formula; symmetry; theory; result
CdPbCaF₆; P3̄m1; r2SCAN+rVV10; "unit cell volume 258.8 Å³; number of formula units Z 2"
Ru₂SrSiGe; I4mm; HSE06; "volume of the conventional unit cell 186.9 Å³; number of formula units Z 2"
CoMo₈; I4/mmm; SevenNet-0 (machine-learned potential); "unit cell volume 277.1 Å³; number of formula units Z 2"
AlCuBaSi₂; I4̄m2; PBEsol; conventional cell volume (10 atoms) 192.1 Å³
CdBaAsF; P4/nmm; PBEsol; "unit cell volume 180.4 Å³; number of atoms in the cell 8; volume per atom 22.55 Å³"
ZrSeS; P21/m; r2SCAN+rVV10; "unit cell volume 146.4 Å³; number of atoms in the cell 6"
CdSrBaTeO₆; Cm; BLYP; unit-cell volume (20 atoms) 308.0 Å³
MnSb₂F₈; P2₁/c; PBE+U; "unit cell volume 388.7 Å³; number of formula units Z 2"
Ca₂Te₃O₈; P1̄; r²SCAN; "volume of the unit cell 420.7 Å³; number of atoms in the cell 26"
Ga₁₆ZnPb₇Te₁₆Se₁₆; P1; PBEsol; "cell volume 1594 Å³; number of formula units Z 1"
YInGa2Al2N6; C2; PBEsol; "unit cell volume (Z = 2) 302.8 Å³; volume per atom 12.62 Å³"
Sb₂STe₂; Cm; r2SCAN+D3(BJ); "unit cell volume 603.5 Å³; number of formula units Z 4"